We ran r²SCAN shifted to the HSE06 gap on NaHgAsO₄ [Cmcm, No. 63] and found that its photon energy at which the direct absorption coefficient reaches 1 μm⁻¹ is 3.86 eV, its calculated excess of the optical onset over the energy gap is 0.91 eV, its photon energy at which the direct absorption coefficient reaches 10 μm⁻¹ is 4.51 eV, its direct absorption coefficient at 589 nm is 0.00 per μm and its maximum theoretical PV efficiency for a 0.5-micrometer-thick absorber (direct absorption only) is 0.3 %.

We ran r²SCAN shifted to the HSE06 gap on InNb₂F₁₁ [Ibam, No. 72] and found that its photon energy at which the direct absorption coefficient reaches 1 μm⁻¹ is 3.37 eV, its calculated excess of the optical onset over the energy gap is 0.10 eV, its photon energy at which the direct absorption coefficient reaches 10 μm⁻¹ is 3.50 eV, its direct absorption coefficient at 589 nm is 0.00 per μm and its maximum theoretical PV efficiency for a 0.5-micrometer-thick absorber (direct absorption only) is 1.9 %.

We ran r²SCAN+rVV10 shifted to the HSE06 gap on RbLuMnSe₃ [Cmcm, No. 63] and found that its photon energy at which the direct absorption coefficient reaches 1 μm⁻¹ is 3.24 eV, its calculated excess of the optical onset over the energy gap is 0.22 eV, its photon energy at which the direct absorption coefficient reaches 10 μm⁻¹ is 3.33 eV, its direct absorption coefficient at 589 nm is 0.00 per μm and its maximum theoretical PV efficiency for a 0.5-micrometer-thick absorber (direct absorption only) is 2.6 %.

We ran r²SCAN+rVV10 shifted to the HSE06 gap on C₄H₁₂FeN₁₀S₄ [P1̄, No. 2] and found that its photon energy at which the direct absorption coefficient reaches 1 μm⁻¹ is 4.44 eV, its calculated excess of the optical onset over the energy gap is 0.55 eV, its photon energy at which the direct absorption coefficient reaches 10 μm⁻¹ is 5.00 eV, its direct absorption coefficient at 589 nm is 0.00 per μm and its maximum theoretical PV efficiency for a 0.5-micrometer-thick absorber (direct absorption only) is 0.0 %.

When RbKSiS3 [C2/m] is calculated with r²SCAN+rVV10 shifted to the HSE06 gap, the photon energy at which the direct absorption coefficient reaches 1 μm⁻¹ is 4.42 eV, the calculated excess of the optical onset over the energy gap is 0.58 eV, the photon energy at which the direct absorption coefficient reaches 10 μm⁻¹ is 4.97 eV, the direct absorption coefficient at 589 nm is 0.00 per μm and the maximum theoretical PV efficiency for a 0.5-micrometer-thick absorber (direct absorption only) is 0.0 %.

When LiGaCl4 [I-4] is calculated with r²SCAN+rVV10 shifted to the HSE06 gap, the photon energy at which the direct absorption coefficient reaches 1 μm⁻¹ is 6.19 eV, the calculated excess of the optical onset over the energy gap is 0.01 eV, the photon energy at which the direct absorption coefficient reaches 10 μm⁻¹ is 6.53 eV, the direct absorption coefficient at 589 nm is 0.00 per μm and the maximum theoretical PV efficiency for a 0.5-micrometer-thick absorber (direct absorption only) is 0.0 %.

We ran r²SCAN shifted to the HSE06 gap on germanium dioxide [Ima2, No. 46] and found that its photon energy at which the direct absorption coefficient reaches 1 μm⁻¹ is 6.20 eV, its calculated excess of the optical onset over the energy gap is 0.55 eV, its photon energy at which the direct absorption coefficient reaches 10 μm⁻¹ is 6.53 eV, its direct absorption coefficient at 589 nm is 0.00 per μm and its maximum theoretical PV efficiency for a 0.5-micrometer-thick absorber (direct absorption only) is 0.0 %.

When K₂NaInCl₆ [P2₁/c, No. 14] is calculated with r²SCAN+rVV10 shifted to the HSE06 gap, the photon energy at which the direct absorption coefficient reaches 1 μm⁻¹ is 5.25 eV, the calculated excess of the optical onset over the energy gap is 0.15 eV, the photon energy at which the direct absorption coefficient reaches 10 μm⁻¹ is 5.54 eV, the direct absorption coefficient at 589 nm is 0.00 per μm and the maximum theoretical PV efficiency for a 0.5-micrometer-thick absorber (direct absorption only) is 0.0 %.

We ran r²SCAN shifted to the HSE06 gap on CaAl₄S₇ [Pmn2₁, No. 31] and found that its photon energy at which the direct absorption coefficient reaches 1 μm⁻¹ is 4.83 eV, its calculated excess of the optical onset over the energy gap is 0.31 eV, its photon energy at which the direct absorption coefficient reaches 10 μm⁻¹ is 5.16 eV, its direct absorption coefficient at 589 nm is 0.00 per μm and its maximum theoretical PV efficiency for a 0.5-micrometer-thick absorber (direct absorption only) is 0.0 %.

We ran r²SCAN+U shifted to the HSE06 gap on MgCr2O(PO4)2 [Pnma] and found that its photon energy at which the direct absorption coefficient reaches 1 μm⁻¹ is 4.44 eV, its calculated excess of the optical onset over the energy gap is 0.46 eV, its photon energy at which the direct absorption coefficient reaches 10 μm⁻¹ is 4.85 eV, its direct absorption coefficient at 589 nm is 0.00 per μm and its maximum theoretical PV efficiency for a 0.5-micrometer-thick absorber (direct absorption only) is 0.0 %.

We ran r²SCAN shifted to the HSE06 gap on Ba2Sn(OH)8 [P21/c] and found that its photon energy at which the direct absorption coefficient reaches 1 μm⁻¹ is 5.79 eV, its calculated excess of the optical onset over the energy gap is 0.15 eV, its photon energy at which the direct absorption coefficient reaches 10 μm⁻¹ is 6.87 eV, its direct absorption coefficient at 589 nm is 0.00 per μm and its maximum theoretical PV efficiency for a 0.5-micrometer-thick absorber (direct absorption only) is 0.0 %.

When C₄H₂CoN₂O₅S [P2₁, No. 4] is calculated with r²SCAN+rVV10 shifted to the HSE06 gap, the photon energy at which the direct absorption coefficient reaches 1 μm⁻¹ is 3.35 eV, the calculated excess of the optical onset over the energy gap is 0.04 eV, the photon energy at which the direct absorption coefficient reaches 10 μm⁻¹ is 3.49 eV, the direct absorption coefficient at 589 nm is 0.00 per μm and the maximum theoretical PV efficiency for a 0.5-micrometer-thick absorber (direct absorption only) is 1.9 %.

We ran r²SCAN shifted to the HSE06 gap on AgNb₃O₈ [Cm, No. 8] and found that its photon energy at which the direct absorption coefficient reaches 1 μm⁻¹ is 3.71 eV, its calculated excess of the optical onset over the energy gap is 0.50 eV, its photon energy at which the direct absorption coefficient reaches 10 μm⁻¹ is 4.45 eV, its direct absorption coefficient at 589 nm is 0.00 per μm and its maximum theoretical PV efficiency for a 0.5-micrometer-thick absorber (direct absorption only) is 0.7 %.

When C12H14N6O [Cc] is calculated with r²SCAN+rVV10 shifted to the HSE06 gap, the photon energy at which the direct absorption coefficient reaches 1 μm⁻¹ is 5.74 eV, the calculated excess of the optical onset over the energy gap is 0.00 eV, the photon energy at which the direct absorption coefficient reaches 10 μm⁻¹ is 5.94 eV, the direct absorption coefficient at 589 nm is 0.00 per μm and the maximum theoretical PV efficiency for a 0.5-micrometer-thick absorber (direct absorption only) is 0.0 %.

When C₂H₁₂Cl₂N₈O₁₀Sr [P1̄, No. 2] is calculated with r²SCAN+rVV10 shifted to the HSE06 gap, the photon energy at which the direct absorption coefficient reaches 1 μm⁻¹ is 6.86 eV, the calculated excess of the optical onset over the energy gap is 0.43 eV, the photon energy at which the direct absorption coefficient reaches 10 μm⁻¹ is 7.19 eV, the direct absorption coefficient at 589 nm is 0.00 per μm and the maximum theoretical PV efficiency for a 0.5-micrometer-thick absorber (direct absorption only) is 0.0 %.

We ran r²SCAN shifted to the HSE06 gap on Ta12WO33 [C2] and found that its photon energy at which the direct absorption coefficient reaches 1 μm⁻¹ is 4.82 eV, its calculated excess of the optical onset over the energy gap is 1.07 eV, its photon energy at which the direct absorption coefficient reaches 10 μm⁻¹ is 5.28 eV, its direct absorption coefficient at 589 nm is 0.00 per μm and its maximum theoretical PV efficiency for a 0.5-micrometer-thick absorber (direct absorption only) is 0.0 %.

When AgTaO(SeO₃)₂ [Cmcm, No. 63] is calculated with r²SCAN+rVV10 shifted to the HSE06 gap, the photon energy at which the direct absorption coefficient reaches 1 μm⁻¹ is 3.75 eV, the calculated excess of the optical onset over the energy gap is 0.05 eV, the photon energy at which the direct absorption coefficient reaches 10 μm⁻¹ is 5.08 eV, the direct absorption coefficient at 589 nm is 0.00 per μm and the maximum theoretical PV efficiency for a 0.5-micrometer-thick absorber (direct absorption only) is 0.4 %.

When K4Sm3BiS8 [R-3m] is calculated with r²SCAN+rVV10 shifted to the HSE06 gap (remark: 4f levels left out), the photon energy at which the direct absorption coefficient reaches 1 μm⁻¹ is 3.54 eV, the calculated excess of the optical onset over the energy gap is 0.41 eV, the photon energy at which the direct absorption coefficient reaches 10 μm⁻¹ is 3.99 eV, the direct absorption coefficient at 589 nm is 0.00 per μm and the maximum theoretical PV efficiency for a 0.5-micrometer-thick absorber (direct absorption only) is 1.0 %.

We ran r²SCAN+rVV10 shifted to the HSE06 gap on C₂₀H₁₇GeN [P1̄, No. 2] and found that its photon energy at which the direct absorption coefficient reaches 1 μm⁻¹ is 4.99 eV, its calculated excess of the optical onset over the energy gap is 0.05 eV, its photon energy at which the direct absorption coefficient reaches 10 μm⁻¹ is 5.36 eV, its direct absorption coefficient at 589 nm is 0.00 per μm and its maximum theoretical PV efficiency for a 0.5-micrometer-thick absorber (direct absorption only) is 0.0 %.

We ran r²SCAN shifted to the HSE06 gap on Li₆NI₂Br [I4/m, No. 87] and found that its photon energy at which the direct absorption coefficient reaches 1 μm⁻¹ is 3.71 eV, its calculated excess of the optical onset over the energy gap is 0.17 eV, its photon energy at which the direct absorption coefficient reaches 10 μm⁻¹ is 4.20 eV, its direct absorption coefficient at 589 nm is 0.00 per μm and its maximum theoretical PV efficiency for a 0.5-micrometer-thick absorber (direct absorption only) is 0.5 %.

When FeIn(BO₃)₂ [R3̄, No. 148] is calculated with r²SCAN+U shifted to the HSE06 gap, the photon energy at which the direct absorption coefficient reaches 1 μm⁻¹ is 3.80 eV, the calculated excess of the optical onset over the energy gap is 0.08 eV, the photon energy at which the direct absorption coefficient reaches 10 μm⁻¹ is 4.10 eV, the direct absorption coefficient at 589 nm is 0.00 per μm and the maximum theoretical PV efficiency for a 0.5-micrometer-thick absorber (direct absorption only) is 0.3 %.

When KO3 [I4/mcm] is calculated with r²SCAN shifted to the HSE06 gap, the photon energy at which the direct absorption coefficient reaches 1 μm⁻¹ is 3.38 eV, the calculated excess of the optical onset over the energy gap is 0.02 eV, the photon energy at which the direct absorption coefficient reaches 10 μm⁻¹ is 3.42 eV, the direct absorption coefficient at 589 nm is 0.00 per μm and the maximum theoretical PV efficiency for a 0.5-micrometer-thick absorber (direct absorption only) is 1.0 %.

When SiH₂Se [Pnna, No. 52] is calculated with r²SCAN+rVV10 shifted to the HSE06 gap, the photon energy at which the direct absorption coefficient reaches 1 μm⁻¹ is 4.25 eV, the calculated excess of the optical onset over the energy gap is 0.30 eV, the photon energy at which the direct absorption coefficient reaches 10 μm⁻¹ is 4.67 eV, the direct absorption coefficient at 589 nm is 0.00 per μm and the maximum theoretical PV efficiency for a 0.5-micrometer-thick absorber (direct absorption only) is 0.0 %.

When C₂H₃KN₈O₂ [P1̄, No. 2] is calculated with r²SCAN+rVV10 shifted to the HSE06 gap, the photon energy at which the direct absorption coefficient reaches 1 μm⁻¹ is 3.69 eV, the calculated excess of the optical onset over the energy gap is 0.00 eV, the photon energy at which the direct absorption coefficient reaches 10 μm⁻¹ is 3.75 eV, the direct absorption coefficient at 589 nm is 0.00 per μm and the maximum theoretical PV efficiency for a 0.5-micrometer-thick absorber (direct absorption only) is 0.6 %.